| formula | space group | system | functional | remark | unpaired electrons outside 4f shells (charge 0) | unpaired electrons outside 4f shells (charge -1) |
|---|---|---|---|---|---|---|
| Sm2CoScO6 | P21/c | Mg on Sm's site | r2SCAN with HSE06 band edges | further charges may be stable | 1 | 0.00 |